tetragonal Ga2AsP (100) [zincblende (110)] with a tetragonal XeF2 (101) overlayer by r2SCAN+rVV10 => work of separation 2.30 J/m², shortest distance across 1.58 Å, interface dipole 0.596 eV
cubic CoSi (110) with a CsCl-type NdCd (110) overlayer by r2SCAN+rVV10 => work of separation 2.67 J/m², shortest distance across 2.63 Å, contact potential -1.52 eV
Ni(111) on MoN-ended MoN(11−20) (δ-MoN structure) by r2SCAN+rVV10 => work of separation 3.61 J/m², work of adhesion (at most twice the metal's surface energy) 3.61 J/m², contact angle 63 degrees, spacing 1.87 Å
interface between Pt3Sn (111) and B-type pentoxide-structured Nb2O5 (110) by r2SCAN+rVV10 (remark: this method failed a lab check: a work of adhesion's change between two substrates) => work of separation 0.94 J/m², work of adhesion (at most twice the metal's surface energy) 0.94 J/m², contact angle 117 degrees
orthorhombic Sb2S3 (100) with a cubic ScAl3 (100) overlayer by r2SCAN+rVV10 (remark: this method failed a lab check: work of separation) => work of separation 1.53 J/m²
P4/mmm MnPt(001) on F-43m InP(110) by r2SCAN+rVV10 (remark: this method failed a lab check: work of separation) => work of separation 2.31 J/m²
tetragonal NbAs (101) with a MAX-phase Ti2AlN (0001) overlayer by r2SCAN+rVV10 => work of separation 4.00 J/m², shortest distance across 2.38 Å, contact potential 0.442 eV
interface between Mo (110) and olivine-structured Mg2SiO4 (100) by r2SCAN+rVV10 (remark: this method failed a lab check: a work of adhesion's change between two substrates) => work of separation 1.12 J/m², work of adhesion (at most twice the metal's surface energy) 1.12 J/m², contact angle 132 degrees
orthorhombic Si2CN4 (100) with a hexagonal Ti (10-10) overlayer by r2SCAN+rVV10 (remark: this method failed a lab check: work of separation) => work of separation 3.25 J/m²
α-Ti3AlC2 (0001) with a hexagonal AlB2 (0001) overlayer by r2SCAN+rVV10 => work of separation 6.69 J/m², shortest distance across 2.47 Å, contact potential 1.19 eV
cubic BaSnO3 (110) with a monoclinic BiScO3 (010) overlayer by r2SCAN+rVV10 => work of separation 2.81 J/m², shortest distance across 2.02 Å
interface between Cr (110) and wolframite-structured MgWO4 (−111) by r2SCAN+rVV10 (remark: this method failed a lab check: a work of adhesion's change between two substrates) => work of separation 1.73 J/m², work of adhesion (at most twice the metal's surface energy) 1.73 J/m², contact angle 117 degrees
tetragonal Ga2AsP (112) [zincblende (110)] with a rhombohedral RbNdO2 (10-14) overlayer by r2SCAN+rVV10 => work of separation 0.60 J/m², shortest distance across 1.84 Å, interface dipole -2.14 eV
Fm-3m NbC(100) on R-3 BaSnF6(10-10) by r2SCAN+rVV10 (remark: this method failed a lab check: work of separation) => work of separation 0.757 J/m²
cubic ZrN (100) with a bcc Cr (100) overlayer by r2SCAN+rVV10 => work of separation 1.82 J/m², shortest distance across 2.21 Å, contact potential 1.66 eV
fcc Cu (111) with a hexagonal NbN (10-11) overlayer, fit 2 by r2SCAN+rVV10 => work of separation 3.36 J/m², shortest distance across 2.57 Å, contact potential -1.20 eV
hexagonal Si3N4 (11-20) with a cubic ScNiSb (110) overlayer by r2SCAN+rVV10 => work of separation 2.18 J/m², shortest distance across 1.95 Å, interface dipole -3.52 eV
orthorhombic Si2CN4 (100) with a hexagonal Hf (0001) overlayer by r2SCAN+rVV10 (remark: this method failed a lab check: work of separation) => work of separation 2.45 J/m²
tetragonal CuAlS2 (110) with a monoclinic Cu2GeS3 (010) overlayer by r2SCAN+rVV10 => work of separation 1.43 J/m², shortest distance across 2.25 Å, interface dipole 0.289 eV
α-W (110) with a tetragonal HfH2 (101) overlayer by r2SCAN+rVV10 => work of separation 3.75 J/m², shortest distance across 1.90 Å, contact potential -1.16 eV
PbFCl-type BaHCl (001) with a hexagonal NaO (10-10) overlayer by r2SCAN+rVV10 => work of separation 0.70 J/m², shortest distance across 2.49 Å, interface dipole -1.87 eV
I41/amd HfSiO4(101) on F-43m ZnSe(110) by r2SCAN+rVV10 => work of separation 0.58 J/m², shortest distance across 1.98 Å, interface dipole -1.22 eV
Fm-3m MgO(100) on Fm-3m LaN(100) by r2SCAN+rVV10 => work of separation 0.527 J/m², shortest distance across 2.59 Å, interface dipole 0.0123 eV
monoclinic Li3TaO4 (001) with a cubic MgRh2O4 (100) overlayer by r2SCAN+rVV10 => work of separation 1.79 J/m², shortest distance across 1.98 Å, interface dipole -0.0998 eV